Computed values

HSE06 predicts that ordered SrMgZn0.5Hg1.5Si2 (space group Cm) has a cell volume (24 atoms) of 530.9 Å³ and a volume per atom of 22.12 Å³. rev-vdW-DF2 gives rock-salt aluminum antimonide a cell volume (8 atoms) of 190.3 Å³ and a volume per atom of 23.78 Å³. r2SCAN gives HgFe2S4 (space group P-42m) a cell volume of 156.7 Å³ and a number of atoms in the cell of 7. PBEsol gives Heusler Ni2MnSb (space group Fm-3m) a cell volume of 213.1 Å³ and a number of formula units Z of 4.